{"compound": "Cs2AuBi", "space_group": "Cmcm", "method": "PBEsol", "cell volume V (16 atoms) [Å³]": 675.7}
{"compound": "ZrMoO5", "space_group": "I4mm", "method": "PBEsol", "cell volume V (Z = 2) [Å³]": 270.5}
{"compound": "AlSb (aluminium antimonide)", "method": "PBE", "cell volume V [Å³]": 242.1, "number of formula units Z": 4}
{"compound": "BaGe₆", "space_group": "Cmcm, No. 63", "method": "r2SCAN", "cell volume V [Å³]": 646.5, "number of atoms in the cell": 28}
{"compound": "Bi7AlGe6O24", "space_group": "R3", "method": "r2SCANh", "cell volume V (hexagonal axes, Z = 3) [Å³]": 1732}
{"compound": "Zr3Cd", "space_group": "I4/mmm", "method": "r2SCAN", "cell volume V (8 atoms) [Å³]": 177.0}
{"compound": "InAl2BN4", "space_group": "Cm", "method": "MACE-MPA-0 (machine-learned potential)", "cell volume V [Å³]": 169.0, "number of formula units Z": 2}
{"compound": "TiTaNbMo₃", "space_group": "Cmm2, No. 35", "method": "rev-vdW-DF2", "cell volume V (12 atoms) [Å³]": 195.7, "volume per atom [Å³]": 16.31}
{"compound": "LiI", "space_group": "P63mc", "method": "PBE", "cell volume V [Å³]": 134.2, "number of formula units Z": 2, "volume per atom [Å³]": 33.56}
{"compound": "ScSnCl5", "space_group": "Immm", "method": "PBEsol", "cell volume V [Å³]": 415.7, "number of formula units Z": 2, "volume per atom [Å³]": 29.70}
{"compound": "Rb₂SSe₂", "space_group": "Cmc2₁, No. 36", "method": "HSE06", "cell volume V (Z = 4) [Å³]": 698.7}
{"compound": "MnFeB2", "space_group": "P21/m", "method": "r2SCAN", "cell volume V (8 atoms) [Å³]": 66.00}